Calculated properties

crystal, space group, case, method, remark, result
monoclinic wolframite-type CuWO4, P2/c, "+3% biaxial strain in the (010) plane, other dimensions held", r2SCAN meta-GGA, not the ground state, lowest optical-branch frequency at the BZ center (negative for an imaginary mode) 74.55 cm^-1
Mg2Sn2Se3Te, Cm, -1% biaxial strain in the (100) plane, r2SCAN meta-GGA, -, lowest optical-branch frequency at the BZ center (negative for an imaginary mode) 50.00 cm^-1
TiAl2, Cmmm, -1% biaxial strain in the (100) plane, PET-MAD-S 1.6 (machine-learned potential), -, lowest optical-branch frequency at the BZ center (negative for an imaginary mode) 215.6 cm^-1
Cd4HgSeTe4, I-4, "+2.4% uniaxial strain along [110], other dimensions held", DFT (PBEsol), -, lowest optical-branch frequency at the BZ center (negative for an imaginary mode) 33.15 cm^-1
Sr2CdCu, R3m, -, MACE-MPA-0 (machine-learned potential), -, lowest optical-branch frequency at the BZ center (negative for an imaginary mode) 71.80 cm^-1
ZrNbW4, F-43m, -, DFT (PBEsol), -, lowest optical-branch frequency at the BZ center (negative for an imaginary mode) 123.7 cm^-1; total EPC strength λ 0.298; electronic MFP λe (T = 300 K) 9.369 nm
HfNbAsP, P63mc, -, DFT (PBEsol), -, lowest optical-branch frequency at the BZ center (negative for an imaginary mode) 87.74 cm^-1
WGe5C6, C222, at 12 GPa, r2SCAN meta-GGA, -, lowest optical-branch frequency at the BZ center (negative for an imaginary mode) 138.6 cm^-1
HfTiRu2, Fm-3m, "+2.4% biaxial strain in the (001) plane, other dimensions held", DFT (PBEsol), -, lowest optical-branch frequency at the BZ center (negative for an imaginary mode) 161.8 cm^-1
Zr2AgAl, P4/mmm, -, HISS, -, lowest optical-branch frequency at the BZ center (negative for an imaginary mode) 111.5 cm^-1
Mg3Y2La, P4/mmm, -, HSE06 hybrid DFT, -, lowest optical-branch frequency at the BZ center (negative for an imaginary mode) 65.70 cm^-1
Rb2BaPtO4, I-4m2, on the lattice of K2BaPtO4, MACE-MPA-0 (machine-learned potential), -, lowest optical-branch frequency at the BZ center (negative for an imaginary mode) 39.04 cm^-1
MgYScNi2, I-4m2, -, DFT (PBEsol), -, lowest optical-branch frequency at the BZ center (negative for an imaginary mode) 93.02 cm^-1
Cs2BaPb2Te4, C2/m, -, MACE-MPA-0+D3(BJ) (machine-learned potential), -, lowest optical-branch frequency at the BZ center (negative for an imaginary mode) 24.52 cm^-1
Fe5Ru, Cmmm, -, DFT (PBEsol), -, lowest optical-branch frequency at the BZ center (negative for an imaginary mode) 163.7 cm^-1
Cd2Ge2AsP3, C2, -1% uniaxial strain along [100], r2SCAN meta-GGA, -, lowest optical-branch frequency at the BZ center (negative for an imaginary mode) 58.34 cm^-1